Calculated properties

Compound  Symmetry  Method  RMS displacement of Te along one axis at 298 K (r2SCAN+rVV10) [Å]
BaAg4Te3  No. 123  r²SCAN+rVV10, harmonic  0.1588